DFT results

Au8Zn5Ga in I-4 | r²SCAN | V/N 17.1 Å³ per atom
AlSiO3 in P-31m | r²SCAN | V/N 11.3 Å³ per atom